First-principles data

## Sr3Pd2Bi3 in Cmcm
r²SCAN+rVV10 results
4d-projected electron count per Pd site in the occupied bands: 9.5
occupied Pd 4d band center relative to the Fermi level: -2.70 eV
6s-projected electron count per Bi site in the occupied bands: 1.8
occupied Bi 6s band center relative to the Fermi level: -10.93 eV
6p-projected electron count per Bi site in the occupied bands: 4.1
occupied Bi 6p band center relative to the Fermi level: -2.44 eV

## Ca2Cs3F9K in P-3m1
r²SCAN results
5p-projected electron count per Cs site in the occupied bands: 5.9
occupied Cs 5p band center relative to the Fermi level: -4.59 eV
3p-projected electron count per K site in the occupied bands: 6.0
occupied K 3p band center relative to the Fermi level: -8.87 eV
2p-projected electron count per F site in the occupied bands: 5.7
occupied F 2p band center relative to the Fermi level: -0.68 eV

## TmCuIn in P-62m
r²SCAN results
5p-projected electron count per In site in the occupied bands: 2.5
occupied In 5p band center relative to the Fermi level: -2.64 eV

## C2LaLiN4 in P2_1/m
r²SCAN results
2p-projected electron count per N site in the occupied bands: 3.9
band center ε_2p − E_VBM of occupied N states: -3.03 eV

## C4H6NO5Rh in P2_1/c
r²SCAN+rVV10 results
2p-projected electron count per C site in the occupied bands: 2.5
band center ε_2p − E_VBM of occupied C states: -5.98 eV
2p-projected electron count per O site in the occupied bands: 4.5
band center ε_2p − E_VBM of occupied O states: -5.42 eV

## AlB4Ta3 in Pmmm
r²SCAN results
5d-projected electron count per Ta site in the occupied bands: 4.1
occupied Ta 5d band center relative to the Fermi level: -3.64 eV
3p-projected electron count per Al site in the occupied bands: 2.0
occupied Al 3p band center relative to the Fermi level: -4.27 eV
2p-projected electron count per B site in the occupied bands: 2.5
occupied B 2p band center relative to the Fermi level: -5.72 eV

## Y4Mg5In in C2/m
r²SCAN results
4d-projected electron count per Y site in the occupied bands: 2.5
occupied Y 4d band center relative to the Fermi level: -1.28 eV
5s-projected electron count per In site in the occupied bands: 1.3
occupied In 5s band center relative to the Fermi level: -5.67 eV
5p-projected electron count per In site in the occupied bands: 3.0
occupied In 5p band center relative to the Fermi level: -1.89 eV

## La2Ni2Sn3 in Cmcm
r²SCAN results
5d-projected electron count per La site in the occupied bands: 2.3
occupied La 5d band center relative to the Fermi level: -2.20 eV
4f-projected electron count per La site in the occupied bands: 0.2
occupied La 4f band center relative to the Fermi level: -1.45 eV
3d-projected electron count per Ni site in the occupied bands: 8.9
occupied Ni 3d band center relative to the Fermi level: -1.47 eV

## ScZn2Al in Ama2
r²SCAN results
3d-projected electron count per Sc site in the occupied bands: 2.4
occupied Sc 3d band center relative to the Fermi level: -1.73 eV
3d-projected electron count per Zn site in the occupied bands: 9.9
occupied Zn 3d band center relative to the Fermi level: -7.52 eV
3p-projected electron count per Al site in the occupied bands: 2.8
occupied Al 3p band center relative to the Fermi level: -3.39 eV

## CrInMgO4 in P4_122
r²SCAN+U results
5s-projected electron count per In site in the occupied bands: 0.6
band center ε_5s − E_VBM of occupied In states: -5.51 eV
5p-projected electron count per In site in the occupied bands: 0.8
band center ε_5p − E_VBM of occupied In states: -3.93 eV
3d-projected electron count per Cr site in the occupied bands: 4.1
band center ε_3d − E_VBM of occupied Cr states: -1.92 eV

## Co3MnS4 in P-43m
r²SCAN results
3d-projected electron count per Co site in the occupied bands: 7.5
band center ε_3d − E_VBM of occupied Co states: -2.50 eV
3d-projected electron count per Mn site in the occupied bands: 5.6
band center ε_3d − E_VBM of occupied Mn states: -2.70 eV
3p-projected electron count per S site in the occupied bands: 4.8
band center ε_3p − E_VBM of occupied S states: -3.79 eV

## GeLa3Si in Pmmn
r²SCAN results
4p-projected electron count per Ge site in the occupied bands: 2.9
occupied Ge 4p band center relative to the Fermi level: -2.10 eV
3p-projected electron count per Si site in the occupied bands: 2.8
occupied Si 3p band center relative to the Fermi level: -2.08 eV

## B2Fe6Mn in Immm
r²SCAN results
3d-projected electron count per Mn site in the occupied bands: 5.9
occupied Mn 3d band center relative to the Fermi level: -1.97 eV
3d-projected electron count per Fe site in the occupied bands: 6.7
occupied Fe 3d band center relative to the Fermi level: -2.77 eV
2p-projected electron count per B site in the occupied bands: 2.9
occupied B 2p band center relative to the Fermi level: -4.73 eV

## BiInS3 in P2_1/m
r²SCAN+rVV10 results
6s-projected electron count per Bi site in the occupied bands: 1.9
band center ε_6s − E_VBM of occupied Bi states: -9.88 eV
6p-projected electron count per Bi site in the occupied bands: 2.2
5s-projected electron count per In site in the occupied bands: 0.9
band center ε_5s − E_VBM of occupied In states: -5.91 eV
5p-projected electron count per In site in the occupied bands: 1.6

## ordered Ba0.5Sr0.5S in P6_3/mmc
r²SCAN+rVV10 results
5p-projected electron count per Ba site in the occupied bands: 6.0
band center ε_5p − E_VBM of occupied Ba states: -11.94 eV
3p-projected electron count per S site in the occupied bands: 5.5
band center ε_3p − E_VBM of occupied S states: -1.14 eV

## AmLi6O6 in R-3m
r²SCAN results
6d-projected electron count per Am site in the occupied bands: 1.6
band center ε_6d − E_VBM of occupied Am states: -3.35 eV
5f-projected electron count per Am site in the occupied bands: 5.7
band center ε_5f − E_VBM of occupied Am states: -1.69 eV
2p-projected electron count per O site in the occupied bands: 5.0
band center ε_2p − E_VBM of occupied O states: -2.23 eV

## Cr2H6In3O14Rb in R-3m
r²SCAN results
4p-projected electron count per Rb site in the occupied bands: 6.0
band center ε_4p − E_VBM of occupied Rb states: -7.69 eV
5s-projected electron count per In site in the occupied bands: 0.5
band center ε_5s − E_VBM of occupied In states: -5.28 eV
5p-projected electron count per In site in the occupied bands: 0.7
band center ε_5p − E_VBM of occupied In states: -3.54 eV

## Ba2ErNpS6 in P2_1/c
r²SCAN+rVV10 results
3p-projected electron count per S site in the occupied bands: 4.8
band center ε_3p − E_VBM of occupied S states: -1.84 eV

## La2PdGa3Ge4 in P-4m2
r²SCAN results
4p-projected electron count per Ge site in the occupied bands: 2.7
occupied Ge 4p band center relative to the Fermi level: -3.56 eV

## Hf2N3Y2 in C2/m
r²SCAN results
4d-projected electron count per Y site in the occupied bands: 1.8
occupied Y 4d band center relative to the Fermi level: -2.75 eV
5d-projected electron count per Hf site in the occupied bands: 2.4
occupied Hf 5d band center relative to the Fermi level: -3.08 eV
2p-projected electron count per N site in the occupied bands: 4.1
occupied N 2p band center relative to the Fermi level: -4.52 eV

## Pd2SbSn in Pbcm
r²SCAN results
4d-projected electron count per Pd site in the occupied bands: 9.3
occupied Pd 4d band center relative to the Fermi level: -3.57 eV
5s-projected electron count per Sn site in the occupied bands: 1.5
occupied Sn 5s band center relative to the Fermi level: -7.51 eV
5p-projected electron count per Sn site in the occupied bands: 2.5
occupied Sn 5p band center relative to the Fermi level: -3.21 eV

## InGeF5 in Immm
r²SCAN results
4p-projected electron count per Ge site in the occupied bands: 0.7
band center ε_4p − E_VBM of occupied Ge states: -4.37 eV
2p-projected electron count per F site in the occupied bands: 5.6
band center ε_2p − E_VBM of occupied F states: -3.55 eV

## InNaO8Pd6 in Pm-3
r²SCAN results
4d-projected electron count per Pd site in the occupied bands: 8.6
occupied Pd 4d band center relative to the Fermi level: -3.09 eV
5s-projected electron count per In site in the occupied bands: 0.7
occupied In 5s band center relative to the Fermi level: -5.82 eV
5p-projected electron count per In site in the occupied bands: 0.7
occupied In 5p band center relative to the Fermi level: -5.32 eV

## Ga5Sr3 in Cmcm
r²SCAN results
4s-projected electron count per Ga site in the occupied bands: 1.3
occupied Ga 4s band center relative to the Fermi level: -6.10 eV
4p-projected electron count per Ga site in the occupied bands: 2.5
occupied Ga 4p band center relative to the Fermi level: -2.17 eV